DFT results

| Compound | Symmetry | Theory | Result |
|---|---|---|---|
| Rb$_{6}$GaBAs$_{4}$ | C2, monoclinic | HSE06 | unit cell volume 929.1 Å³; number of formula units Z 2 |
| Tl$_{2}$Te$_{3}$O$_{7}$ | P$\bar{1}$, triclinic | r2SCAN | unit cell volume (24 atoms) 443.3 Å³ |
| TaWMo$_{2}$Si$_{8}$ | Cmm2, orthorhombic | PBEsol | cell volume V 326.8 Å³; number of formula units Z 2; volume per atom 13.62 Å³ |
| Y4NiCu3 | P4/mmm | HSE06 | conventional cell volume (Z = 1) 166.6 Å³ |